Simulation summary

Q: What does r²SCAN with HSE06's shift give for glassy SbTeSe (atomic ratio Sb:Te:Se = 33:54:13) (remark: a learned potential made the glass; this method failed a lab check: Tauc gap, between like materials)?
A: The calculated Tauc optical gap is 0.688 eV.

Q: What does r²SCAN give for Dy2PbN [P63/mmc]?
A: The G-modulus is 58 GPa and the E-modulus is 145 GPa.

Q: What does r²SCAN give for cubic NpSi3 [Pm-3m, #221]?
A: The mean atomic volume is 16.2 A^3/atom.

Q: What does r²SCAN+U give for Rb3Mn2SnF9 [P-3m1]?
A: The calculated bandgap is 3.74 eV.

Q: What does r²SCAN give for Sc2Mg2CuAu2Zn [P-4m2]?
A: The λ at the reflectance dip is 440 nm and the reflectivity at the dip is 34 %.

Q: What does TASK give for monoclinic Bi4Se4Br3Cl [Cm, #8]?
A: The calculated bandgap is 2.26 eV.

Task: estimate the r²SCAN result for the (103) facet of tetragonal Cu3FeS4 [I-42m, #121].
Answer: vacuum work function 5.78 eV

Q: What does r²SCAN give for Zr2PtGa2 [C2/m]?
A: The 400–700 nm absorption cross section per volume of a sphere in water in the small-particle limit is 16 μm²/μm³ and the 700–1350 nm absorption cross section per volume of a sphere in water in the small-particle limit is 5.9 μm²/μm³.

Task: estimate the r²SCAN result for orthorhombic lanthanum yttriate [Ibca, #73].
Answer: elastic compliance S11 at 0 K 8.96 1/TPa, elastic compliance S22 at 0 K 8.59 1/TPa, elastic compliance S33 at 0 K 8.59 1/TPa, elastic compliance S12 at 0 K -3.02 1/TPa, elastic compliance S13 at 0 K -3.18 1/TPa and elastic compliance S23 at 0 K -3.05 1/TPa

Q: What does r²SCAN+U give for orthorhombic Fe2V3O8 [Cmc2_1, #36]?
A: The logarithmic derivative of the magnetic moment with respect to volume is 0.13 and the bulk modulus −V(∂P/∂V) is 167 GPa.

Q: What does r²SCAN+rVV10 give for rhombohedral vanadium(IV) sulfide [R-3m, #166] (under biaxial strain of +0.8% in the (0001) plane)?
A: The calculated bandgap is 0.00 eV.

Task: estimate the r²SCAN result for orthorhombic Sr3VO6 [Cmc2_1, #36].
Answer: electron band mass 7.10 m₀

Q: What does r²SCAN+U give for rhombohedral Sr3PuO6 [R-3, #148]?
A: The electric field gradient V_zz at Sr is -3.93 ×10²¹ V/m², the asymmetry parameter of the electric field gradient at Sr is 0.21, the absolute value of eQV_zz/h at the strontium nucleus is 29.0 MHz and the highest nuclear quadrupole resonance frequency of strontium is 4.81 MHz.

Q: What does r²SCAN with HSE06 band edges give for an Al self-interstitial in orthorhombic aluminium molybdate (at the defect's most favorable μ limit) (remark: further charges may be stable)?
A: The formation energy ΔE_f with the Fermi level at the center of the bandgap is 2.40 eV.

Task: estimate the r²SCAN result for Ti2CuZn3 [Fmmm].
Answer: mean Bader basin volume V_Bader of Ti 11.4 Å3, mean Bader basin volume V_Bader of Cu 16.0 Å3 and mean Bader basin volume V_Bader of Zn 16.1 Å3

Task: estimate the r²SCAN+rVV10 result for hexagonal dipotassium monosulfide [P6_3/mmc, #194].
Answer: ΔE_hull 41 meV atom⁻¹, cohesive energy of the solid 2.87 eV atom⁻¹ and density 2.21 g/cm³
In experiments on K2S (Fm-3m), the cohesive energy is 199.9 kcal/mol. In experiments on K2S (cubic, Fm-3m), the density is 1.74 g/cm³ (298 K).